1. orthorhombic B4NPAs2 in #25: LDA unit-cell volume (Z = 1) 117.4 Å³
2. monoclinic strontium magnesium oxide SrMgO4 in #14: MACE-MPA-0 (machine-learned potential) unit-cell volume 150.5 Å³, number of atoms in the cell 12
3. tetragonal AgCuPbSiTe4 in #82: PBEsol unit-cell volume (16 atoms) 490.0 Å³
4. triclinic CsCa(N3)3·H2O in #2: r²SCAN unit-cell volume (28 atoms) 423.4 Å³
5. CuFe3O6 in C2: r²SCAN unit-cell volume 422.0 Å³, number of atoms in the cell 40
6. rock-salt calcium selenide: PBEsol unit-cell volume 202.9 Å³, number of atoms in the cell 8, volume per atom 25.36 Å³
7. FePtNiGa in F-43m: PBE unit-cell volume (Z = 4) 215.5 Å³
8. trigonal Pt3CTe in #164: r2SCAN+rVV10 unit-cell volume 533.7 Å³, number of atoms in the cell 30
9. tetragonal TaRhPd2 intermetallic in #123: r²SCAN unit-cell volume (Z = 1) 59.72 Å³
10. triclinic Ga3AlN2As2 in #1: r²SCAN unit-cell volume 131.4 Å³, number of formula units Z 1
11. orthorhombic AlSiP3 in #62: r²SCAN unit-cell volume (20 atoms) 354.7 Å³
12. orthorhombic RuAl7 intermetallic in #47: LDA unit-cell volume (Z = 1) 119.8 Å³, volume per atom 14.97 Å³
13. tetragonal FeNi2Pt intermetallic in #123: r2SCAN+rVV10 unit-cell volume (Z = 1) 48.52 Å³
14. tetragonal cesium silver oxide CsAgO in #139: PBEsol unit-cell volume (Z = 8) 630.0 Å³
15. ScWN3 in C2/m: r²SCAN unit-cell volume 259.7 Å³, number of formula units Z 4
16. KBiNb2O6 in I-42m: PBEsol unit-cell volume (Z = 2) 254.8 Å³, volume per atom 12.74 Å³
17. trigonal Pt2Al3 intermetallic in #164: r²SCAN unit-cell volume 79.85 Å³, number of formula units Z 1
18. rhombohedral copper uranium nitride CuUN2 in #166: r²SCAN unit-cell volume (hexagonal axes, 12 atoms) 185.2 Å³
19. tetragonal mercury lead telluride HgPbTe2 in #115: HSE06 unit-cell volume (Z = 1) 166.3 Å³
20. CaAl2Si2O7(OH)2·H2O in Cmcm: r2SCAN0 unit-cell volume 664.2 Å³, number of formula units Z 4
21. triclinic HfZrVTeSe5 in #1: rVV10 unit-cell volume (9 atoms) 227.1 Å³
22. eta-AuSn4 in #68: r²SCAN unit-cell volume (20 atoms) 506.8 Å³, volume per atom 25.34 Å³
23. cubic lead scandium niobate: r2SCAN+rVV10+SOC unit-cell volume 532.9 Å³, number of formula units Z 4
24. monoclinic TlAuPSe3 in #12: PBE unit-cell volume (Z = 4) 679.4 Å³